Simulation summary

With DFT-HSE06, we obtain for a (010)-oriented surface of monoclinic ordered Rb0.5Li0.5F (C2/c) (top layer 2 Li, then F, from the bulk band edges) a surface ionization energy of 8.2 eV.

Calculations on orthorhombic BaFeN3 (Cmcm) with DFT-r2SCAN yield a mean Bader basin volume (Ba) of 24.4 Å³, a mean Bader basin volume (Fe) of 10.0 Å³ and a mean Bader basin volume (N) of 13.8 Å³.

Calculations on monoclinic Sr4N2BrCl (P2/m) with DFT-r2SCAN yield a formation energy of -1.6 eV per atom.

Calculations on Ge substituting for Bi in Ca5Bi3 (P63/mcm) (1 in 12) with r²SCAN+SOC yield a density of states within about 0.4 eV of the Fermi level of 0.263 states/eV per atom.

Calculations on cubic Mo3Ga(110)/orthorhombic Sr3GeO(100) with r²SCAN+rVV10 yield a shortest distance across of 2.18 Å and an interface dipole of 2.04 eV.

With r²SCAN and r²SCAN+rVV10, we obtain for Tl3NbSe4 (I-43m) a largest Pockels coefficient of 1.40 pm/V, a largest n3r of 29.7 pm/V, a largest n3r over the permittivity along the field of 1.60 pm/V and a refractive index of 2.769.

With DFT-r2SCAN, we obtain for trigonal Mg2Mo2C (P-3m1) a density of 5.28 g/cm³, a cohesive energy of 4.45 eV/atom and a states at Fermi level of 0.737 per eV per atom.

Calculations on rhombohedral Ti3Se (R-3c) with PBEsol+U yield a volume of 19 Å³ per atom.

Calculations on tetragonal Cr2VO6 (P4_2/mnm) with DFT-HSE06 yield a calculated gap of one spin of 2.97 eV.

With DFT-r2SCAN, we obtain for tetragonal NiRhPdPt (I-4m2) a colour CIELAB (L*) of 88, a colour CIELAB (a*) of 0.00, a colour CIELAB (b*) of 4 and a colour CIELAB (C*) of 4.

Calculations on orthorhombic TmCuB5O10 (Ibam) (300 K) with DFT-r2SCAN yield a frequency below which heat is carried in 100 nm grains (50%) of 99 cm-1 and a frequency below which heat is carried in 100 nm grains (90%) of 483 cm-1.

Calculations on hexagonal Hf3NiPt2Zn3 (P-62m) with DFT-r2SCAN yield an interband ε2 (3 eV) of 13 and an interband ε2 (5 eV) of 8.9.